## antifluorite Sr₂Si
HSE06 results
magnetic moment: 0.00 μB/atom

## NbRuSb half-Heusler
optB86b-vdW results
magnetic moment: 0.00 μB/atom